Computed values

With PBEsol+DMFT, we obtain for MoSi [P4/nmm] a Sommerfeld parameter γ of 1.502 mJ/(mol K²).
Calculations on Mg₂TeSe [P4̄m2] with PET-OMAD-S (machine-learned potential) yield a mean linear thermal expansivity at 300 K of 1.725 ppm/°C, a heat-capacity-weighted average of the mode Grüneisen parameters at 300 K of 0.153, a constant-pressure heat capacity (Cp) at 300 K of 93.32 J/(mol K) and an entropy at 298.15 K of 148.04 J/(mol K).
Calculations on CsYSc4Zr2N8 [R-3m] with r²SCAN, harmonic yield an E_ZPE (r2SCAN) of 63.2 meV atom⁻¹ and a r2SCAN vibrational entropy at 298 K of 304 J/(mol K).
Calculations on TaNi₂Se₂S [P2₁/m] with r²SCAN+rVV10 yield an E_above_hull of 42 meV atom⁻¹, a cohesive energy Ec of 5.10 eV atom⁻¹, a Fermi-level density of states of 0.61 per eV per atom, a γ_band of 8.64 mJ/(mol K²), a ρ of 7.28 g/cm^3 and a formation energy with SOC of -0.653 eV atom⁻¹.
Calculations on TaVIr₁₀ [C2/m] with PBEsol+DMFT yield a Sommerfeld parameter γ of 19.13 mJ/(mol K²).
Calculations on La5Ga4 [C2/m] with DFT-r2SCAN yield an E_above_hull of 28 meV atom⁻¹, a cohesive energy Ec of 4.05 eV atom⁻¹, a Fermi-level density of states of 0.75 per eV per atom, a γ_band of 15.93 mJ/(mol K²) and a ρ of 6.28 g/cm^3.
Calculations on La₂RhAu₃Ga₄ [P4̄m2] with DFT-r2SCAN yield an E_above_hull of 27 meV atom⁻¹, a cohesive energy Ec of 4.26 eV atom⁻¹, a Fermi-level density of states of 0.54 per eV per atom, a γ_band of 12.7 mJ/(mol K²), a ρ of 10.24 g/cm^3 and a formation energy with SOC of -0.793 eV atom⁻¹.
Calculations on PdGa₃ [Cmcm] with DFT-r2SCAN yield an E_above_hull of 31 meV atom⁻¹, a cohesive energy Ec of 3.47 eV atom⁻¹, a Fermi-level density of states of 0.24 per eV per atom, a γ_band of 2.24 mJ/(mol K²) and a ρ of 7.88 g/cm^3.
With DFT-r2SCAN, we obtain for CuIn₈ [I4/mmm] a cohesive energy Ec of 2.48 eV atom⁻¹, a Fermi-level density of states of 0.40 per eV per atom, a γ_band of 8.46 mJ/(mol K²) and a ρ of 7.51 g/cm^3.
Calculations on La₂ZnAl₃ [P6₃/mmc] with DFT-r2SCAN yield an E_above_hull of 34 meV atom⁻¹, a cohesive energy Ec of 3.83 eV atom⁻¹, a Fermi-level density of states of 0.40 per eV per atom, a γ_band of 5.70 mJ/(mol K²) and a ρ of 5.33 g/cm^3.
With DFT-r2SCAN, we obtain for lithium barium orthosilicate (Li2BaSiO4) [P6₃cm] a 50 K vibrational entropy of 14.4 J/(mol K), a 100 K vibrational entropy of 41.6 J/(mol K), a 200 K vibrational entropy of 98.4 J/(mol K), a 298 K vibrational entropy of 148.0 J/(mol K), a 600 K vibrational entropy of 261.6 J/(mol K) and a 1000 K vibrational entropy of 356.8 J/(mol K).
With DFT-r2SCAN, we obtain for Cu₃ScO₆ [Cmmm] a 50 K vibrational entropy of 7 J/(mol K), a 100 K vibrational entropy of 33 J/(mol K), a 200 K vibrational entropy of 105 J/(mol K), a 298 K vibrational entropy of 171 J/(mol K), a 600 K vibrational entropy of 320 J/(mol K) and a 1000 K vibrational entropy of 442 J/(mol K).
With PBEsol+DMFT, we obtain for Lu₂CuO₄ [I4/mmm] a Sommerfeld parameter γ of 3.633 mJ/(mol K²).
With PBEsol+DMFT, we obtain for the (110) surface of Sc3CoIn2 [P4/mmm] (6.7 Å film) a Sommerfeld parameter γ of 17.724 mJ/(mol K²).
With DFT-r2SCAN, we obtain for TiPtSi [Pnma] an E_above_hull of 0.0 meV atom⁻¹, a cohesive energy Ec of 6.08 eV atom⁻¹, a Fermi-level density of states of 0.14 per eV per atom, a γ_band of 1.02 mJ/(mol K²), a ρ of 10.17 g/cm^3 and a formation energy with SOC of -1.060 eV atom⁻¹.
Calculations on HoCu₂Ge₂ [I4/mmm] with DFT-r2SCAN yield an E_above_hull of 0.0 meV atom⁻¹, a Fermi-level density of states of 0.21 per eV per atom, a γ_band of 2.45 mJ/(mol K²) and a ρ of 8.82 g/cm^3.
With DFT-r2SCAN, we obtain for AgZn with 5 of 10 Ag atoms replaced by Co (remark: it fails the test of stability) a volume change on formation from the elements of -2.94 %, a formation enthalpy of 0.0194 eV/atom and a decomposition energy (compound minus competing phases) of 0.0606 eV/atom.
With DFT-r2SCAN, we obtain for Ce₂Ni₂₁B₆ [Fm3̄m] an E_above_hull of 13 meV atom⁻¹, a cohesive energy Ec of 5.24 eV atom⁻¹, a Fermi-level density of states of 0.75 per eV per atom, a γ_band of 51.0 mJ/(mol K²) and a ρ of 8.80 g/cm^3.
Calculations on ferroelectric lithium tantalate (LiTaO3) [R3c] with DFT-r2SCAN yield a CV,m at 50 K of 11.0 J/(mol K), a CV,m at 100 K of 34.5 J/(mol K), a CV,m at 200 K of 73.5 J/(mol K), a CV,m at 298 K of 94.0 J/(mol K), a CV,m at 600 K of 115.0 J/(mol K) and a CV,m at 1000 K of 121.0 J/(mol K). In the lab, LiTaO3 (R3c) shows a heat capacity of 102 J/(mol K) (single crystal).
Calculations on Sr₂Rh₂Sb [C2/c] with DFT-r2SCAN yield an E_above_hull of 43 meV atom⁻¹, a cohesive energy Ec of 4.09 eV atom⁻¹, a Fermi-level density of states of 0.20 per eV per atom, a γ_band of 2.30 mJ/(mol K²), a ρ of 6.88 g/cm^3 and a formation energy with SOC of -0.680 eV atom⁻¹.
With DFT-r2SCAN, we obtain for ZnSc5Se4 [I4/m] an E_above_hull of 23 meV atom⁻¹, a cohesive energy Ec of 4.70 eV atom⁻¹, a Fermi-level density of states of 0.33 per eV per atom, a γ_band of 7.8 mJ/(mol K²) and a ρ of 4.93 g/cm^3.
With DFT-r2SCAN, we obtain for Sr₃Pt₄Al₄ [I4̄3m] an E_above_hull of 21 meV atom⁻¹, a cohesive energy Ec of 4.84 eV atom⁻¹, a Fermi-level density of states of 0.46 per eV per atom, a γ_band of 12.0 mJ/(mol K²), a ρ of 7.89 g/cm^3 and a formation energy with SOC of -0.959 eV atom⁻¹.
Calculations on Na₂UF₆ [P3̄] with r²SCAN+U yield a CV,m at 50 K of 41.4 J/(mol K), a CV,m at 100 K of 107.1 J/(mol K), a CV,m at 200 K of 175.5 J/(mol K), a CV,m at 298 K of 198.9 J/(mol K), a CV,m at 600 K of 217.8 J/(mol K) and a CV,m at 1000 K of 222.3 J/(mol K).
With DFT-r2SCAN, we obtain for Ca₃Pt₂Si₄ [C2/m] an E_above_hull of 10 meV atom⁻¹, a cohesive energy Ec of 4.94 eV atom⁻¹, a Fermi-level density of states of 0.26 per eV per atom, a γ_band of 5.58 mJ/(mol K²), a ρ of 5.46 g/cm^3 and a formation energy with SOC of -0.903 eV atom⁻¹.
Calculations on Fe₃Ge₂ [P6̄m2] with DFT-r2SCAN yield an E_above_hull of 94 meV atom⁻¹, a cohesive energy Ec of 4.32 eV atom⁻¹, a Fermi-level density of states of 0.48 per eV per atom, a γ_band of 5.60 mJ/(mol K²) and a ρ of 7.55 g/cm^3.
With a learned potential, harmonic, at constant volume, without any electrons' part, on a structure that the potential relaxed and DFT didn't, we obtain for Si₂OS₃ [C2] a harmonic phonon heat capacity at 298 K calculated with a machine-learned potential of 112.2 J/(mol K).
With DFT-r2SCAN, we obtain for MgMnGa₂ [P4/mmm] an E_above_hull of 51 meV atom⁻¹, a cohesive energy Ec of 2.82 eV atom⁻¹, a Fermi-level density of states of 0.27 per eV per atom, a γ_band of 2.52 mJ/(mol K²) and a ρ of 5.61 g/cm^3.
With DFT-r2SCAN, we obtain for Ta₄NbS₈ [P6₃/mmc] an E_above_hull of 0.0 meV atom⁻¹, a cohesive energy Ec of 6.04 eV atom⁻¹, a Fermi-level density of states of 0.27 per eV per atom, a γ_band of 8.3 mJ/(mol K²), a ρ of 7.33 g/cm^3 and a formation energy with SOC of -1.275 eV atom⁻¹.
With PBEsol+DMFT, we obtain for Nb₆InGa [Pm3̄] (remark: doubtful: the cell's symmetry or starting geometry may have kept it from a lower structure) a Sommerfeld parameter γ of 41.512 mJ/(mol K²).
Calculations on BaGa₂Sn₃ [P6/mmm] with DFT-r2SCAN yield an E_above_hull of 193 meV atom⁻¹, a cohesive energy Ec of 3.11 eV atom⁻¹, a Fermi-level density of states of 0.42 per eV per atom, a γ_band of 6.00 mJ/(mol K²), a ρ of 6.19 g/cm^3 and a formation energy with SOC of -0.191 eV atom⁻¹.
With r²SCAN+rVV10, we obtain for a-Hf–Lu–O (22.7 at.% Hf, 12.8 at.% Lu and 64.5 at.% O) (remark: a learned potential made the glass) a S_vib(300 K) of 2.60 k_B per atom and a ZPE of 64.1 meV atom⁻¹.
With PBEsol+DMFT, we obtain for BaNiIn [P63/mmc] a Sommerfeld parameter γ of 6.702 mJ/(mol K²).